PET-OMat-S (machine-learned potential) run on cubic NbC finished: unit-cell volume = 91.40 Å³, number of atoms in the cell = 8, volume per atom = 11.43 Å³